Within DFT-PBE, Rh$_{17}$Sm$_{2}$ in R$\bar{3}$m, no. 166 is found to have a density of 11.14 g/cm³, an energy above competing phases of 87 meV/atom and a states at Fermi level of 1.82 per eV per atom.